{"compound": "Hf₂V₃Ge", "space_group": "P6₃/mmc", "method": "r2SCAN meta-GGA", "absorptive part of the interband relative permittivity at 3 eV": 17, "absorptive part of the interband relative permittivity at 5 eV": 10}
{"compound": "Sc4Pd5Cu", "space_group": "P4/mmm", "method": "r2SCAN meta-GGA", "absorptive part of the interband relative permittivity at 0.5 eV": 47, "absorptive part of the interband relative permittivity at 0.75 eV": 25, "absorptive part of the interband relative permittivity at 1 eV": 19, "absorptive part of the interband relative permittivity at 1.25 eV": 12, "absorptive part of the interband relative permittivity at 1.5 eV": 9.4, "absorptive part of the interband relative permittivity at 2 eV": 8.7}
{"compound": "Sc₅GeS₅", "space_group": "C2/m", "method": "r2SCAN meta-GGA", "absorptive part of the interband relative permittivity at 0.5 eV": 4.2, "absorptive part of the interband relative permittivity at 0.75 eV": 3.3, "absorptive part of the interband relative permittivity at 1 eV": 3.0, "absorptive part of the interband relative permittivity at 1.25 eV": 2.9, "absorptive part of the interband relative permittivity at 1.5 eV": 6.1, "absorptive part of the interband relative permittivity at 2 eV": 6.8}
{"compound": "Sc₈CAs₃Te₄", "space_group": "R3̄m", "method": "r2SCAN meta-GGA", "absorptive part of the interband relative permittivity at 0.5 eV": 4.9, "absorptive part of the interband relative permittivity at 0.75 eV": 3.6, "absorptive part of the interband relative permittivity at 1 eV": 3.9, "absorptive part of the interband relative permittivity at 1.25 eV": 5.7, "absorptive part of the interband relative permittivity at 1.5 eV": 8.6, "absorptive part of the interband relative permittivity at 2 eV": 9.0}
{"compound": "YAu8In2", "space_group": "C2/m", "method": "r2SCAN meta-GGA", "absorptive part of the interband relative permittivity at 3 eV": 9.4, "absorptive part of the interband relative permittivity at 5 eV": 5.4}
{"compound": "Ca2Au3AlGe4", "space_group": "P-4m2", "method": "r2SCAN meta-GGA", "absorptive part of the interband relative permittivity at 0.5 eV": 40, "absorptive part of the interband relative permittivity at 0.75 eV": 24, "absorptive part of the interband relative permittivity at 1 eV": 21, "absorptive part of the interband relative permittivity at 1.25 eV": 14, "absorptive part of the interband relative permittivity at 1.5 eV": 12, "absorptive part of the interband relative permittivity at 2 eV": 20}
{"compound": "CaYbAsBr", "space_group": "R3m", "method": "r²SCAN+rVV10", "absorptive part of the interband relative permittivity at 3 eV": 4.9, "absorptive part of the interband relative permittivity at 5 eV": 5.3}
{"compound": "LaOs₂B₂", "space_group": "Fddd", "method": "r2SCAN meta-GGA", "absorptive part of the interband relative permittivity at 3 eV": 12, "absorptive part of the interband relative permittivity at 5 eV": 9.6}